Calculated properties

Calculations on the (012) surface of Sb2F13 in P-1 (ending in F over F and F and, on the other side, ending in F over F, F, F and F) with r²SCAN+rVV10 (remark: The work function lies outside the usual range, so it may be wrong) yield an avg. surface energy γs of 0.094 J/m2 and a half the trace of the mean surface stress tensor (tensile positive) of -0.1 N/m.

With r²SCAN+rVV10, we obtain for EuPaAs2 in R-3m a mean Bader effective charge QB of Eu of 1.38 e, a mean Bader effective charge QB of Pa of 1.83 e and a mean Bader effective charge QB of As of -1.61 e.

With r²SCAN+SOC, we obtain for Ruddlesden-Popper Ba4Zr3S10 in I4/mmm (uniaxially strained by +3% along [110], zero transverse strain) an energy relative to the unstrained structure of 8.144 meV per atom and a uniaxial normal stress (compression negative) of 3.180 GPa.

Calculations on Li2CdI4 in P-42m with PET-OMat-S (machine-learned potential) yield an elastic stiffness coefficient c44 of 7.53 GPa, a νH of 0.299, a longitudinal sound velocity vl (polycrystalline) of 2.086 km/s, a shear sound speed (polycrystalline) of 1.117 km/s and an elastic Debye temperature θD of 110.0 K.

Calculations on Pd2SnBi2 in P21/m with r²SCAN+rVV10 yield a mass density of 11.01 g/cm^3, a signed distance to the hull of all other phases (positive above) of 20 meV per atom, a cohesive energy Ec of 3.82 eV atom⁻¹ and a density of states at the Fermi level of 0.35 per eV per atom.

Calculations on Ti6Pt7Al16 in Fm-3m with DFT-r2SCAN yield a mean Ti Bader volume of 12.8 Å^3, a mean Pt Bader volume of 36.0 Å^3 and a mean Al Bader volume of 7.5 Å^3.

Calculations on Sr3Pd4Ge4 in I-43m with DFT-r2SCAN yield a mean Sr Bader volume of 19.8 Å^3, a mean Pd Bader volume of 22.3 Å^3 and a mean Ge Bader volume of 23.3 Å^3.

With r²SCAN+rVV10, we obtain for the cubic Ca3SnO (110)/cubic CdF2 (110) interface a W_sep of 2.06 J/m2 and a shortest nearest-neighbour distance across the interface of 2.18 Å.

Calculations on eveite (Mn2(AsO4)(OH)) with r²SCAN+U yield a ∂Eg/∂p of -35.4 meV/GPa, a calculated band gap volume deformation potential of 2.50 eV, a calculated derivative of the smallest direct gap with respect to ln V of 2.64 eV, a fractional change in magnetic moment per fractional change in volume of 0.06 and a K of 70.6 GPa.

Calculations on Ag2AsS3 in Imm2 with DFT-r2SCAN yield a frequency of the lowest Γ-point optical mode (negative values denote imaginary frequencies) of 38.95 1/cm.

Calculations on La2Rh3ZnSi4 in P-4m2 with DFT-r2SCAN (remark: metallic, and in good metals electrons carry most of the heat) yield a Pugh's ratio B/G of 3.08, a vl of 5.22 km/s, a shear-wave speed cs of 2.49 km/s, an average sound velocity of 2.80 km/s, a characteristic Debye temperature Θ of 319 K and a glass limit of κ_lat of 0.83 W m-1 K-1.

With DFT-r2SCAN, we obtain for Ca2AgIn in Fm-3m an imaginary part of the dielectric constant due to interband transitions at 0.5 eV of 71, an imaginary part of the dielectric constant due to interband transitions at 0.75 eV of 23, an imaginary part of the dielectric constant due to interband transitions at 1 eV of 8.4, an imaginary part of the dielectric constant due to interband transitions at 1.25 eV of 5.0, an imaginary part of the dielectric constant due to interband transitions at 1.5 eV of 4.0 and an imaginary part of the dielectric constant due to interband transitions at 2 eV of 4.3.

With DFT-r2SCAN, we obtain for Hf2Rh5P in Pbam an imaginary part of the dielectric constant due to interband transitions at 0.5 eV of 46, an imaginary part of the dielectric constant due to interband transitions at 0.75 eV of 44, an imaginary part of the dielectric constant due to interband transitions at 1 eV of 27, an imaginary part of the dielectric constant due to interband transitions at 1.25 eV of 29, an imaginary part of the dielectric constant due to interband transitions at 1.5 eV of 30 and an imaginary part of the dielectric constant due to interband transitions at 2 eV of 25.

With optB86b-vdW, we obtain for HgZn4S2Te3 in R3m (remark: doubtful: it includes the strain energy of another functional's geometry) an enthalpy of formation of -0.4 eV atom⁻¹.

Calculations on TmBi2O4Br in P4/mmm with DFT-r2SCAN (remark: 4f levels left out) yield a ΔE_hull of 0.0 meV per atom, a mass density of 8.87 g/cm^3 and a formation energy per atom including spin-orbit coupling of -2.113 eV atom⁻¹.

Calculations on Pb4GeTe5 in I4/mmm with MACE-MPA-0 (machine-learned potential) yield a B0 of 39 GPa.

Calculations on CrCoP in Pnma with HLE17 yield a N(E) within ~0.4 eV of EF of 0.546 states/eV per atom, a spin polarization P close to the Fermi level of -16.30 % and a maximum spin magnetic moment on a single atom of 3.320 μ_B.

With r²SCAN with HSE06 band edges, we obtain for Al incorporated on the C sublattice in 15R-SiC in R3m (3a site, fractional coordinates 0, 0, 0.05, growth limit where the defect forms most readily) a ΔHf (EF = E_VBM + Eg/2) of 7.30 eV.

With DFT-r2SCAN, we obtain for Mg3SnSe2Te2 in R3m (-1.2% biaxial strain in the (11-20) plane) an average volume per atom of 25 Å3/atom.

Calculations on a film, in (110) orientation, of CeC2 (approximately 10 Å thick, with La on the outermost Ce sites) with vdW-DF2 yield a calculated band-gap energy of 0.0 eV.

Calculations on Ta3SBr7 in Cm with HSE06 + SOC yield an undoped Seebeck coefficient at 900 K of -491 uV/K.

With phonons alone in PBEsol, with the spins held in order, at 300 K, we obtain for L12-ordered CoPt3 a phonon-limited electron MFP at 300 K of 11.6 nm and a phonon contribution to the electrical resistivity at 300 K of 7.67 μΩ·cm.

Calculations on MnCo in Imma with DFT-r2SCAN yield an elastic constant C11 of 208 GPa, an elastic constant C12 of 93.8 GPa, an elastic constant C13 of 109 GPa, an elastic constant C22 of 285 GPa, an elastic constant C23 of 34.2 GPa and an elastic constant C33 of 284 GPa.

With DFT-r2SCAN, we obtain for K2YBiS4 in P2/m (ε_[100] = +2.25%, uniaxial) a frequency of the lowest Γ-point optical mode (negative values denote imaginary frequencies) of 52.97 1/cm.

Calculations on Nb2Fe3Rh in P6_3/mmc with DFT-r2SCAN yield a mean Bader effective charge QB of Nb of 0.93 e, a mean Bader effective charge QB of Fe of -0.18 e and a mean Bader effective charge QB of Rh of -1.31 e.

With r²SCAN+U, we obtain for CrV2O6 in P4_2/mnm a B0 of 219 GPa.

Calculations on GaAl(PO4)2 in C2 with HSE06+D3 yield an enthalpy of formation of -2.5 eV atom⁻¹.

Calculations on Y2Rh3Ga in R-3m with DFT-r2SCAN yield an unsigned quadrupole coupling constant (QCC) of Ga of 34.5 MHz and a highest zero-field quadrupole resonance frequency of the Ga nuclei of 17.2 MHz.

Calculations on Sr2Pt4ZnAl3 in P-4m2 with DFT-r2SCAN yield a DOS(EF) (with SOC) of 0.43 per eV per atom.

Calculations on Na2CuNbS4 in P-42m with r²SCAN+rVV10 yield an electron mass m* in the basal (ab) plane of 2.6 m₀ and an electron effective mass along c of 1.3 m₀.

Calculations on K3HoSi2O7 in P63/mcm (at 300 K) with DFT-r2SCAN yield a lattice thermal conductivity κL of an individual 100 nm crystallite along the a axis of 1.2 W m-1 K-1, a grain-interior phonon thermal conductivity parallel to b at 100 nm grain size of 1.2 W m-1 K-1 and a grain-interior phonon thermal conductivity parallel to c at 100 nm grain size of 1.4 W m-1 K-1.

With r²SCAN+rVV10, we obtain for Hf(BH4)4 in P-43m an elastic constant C11 of 17.9 GPa, an elastic constant C12 of 3.4 GPa and an elastic constant C44 of 4.2 GPa.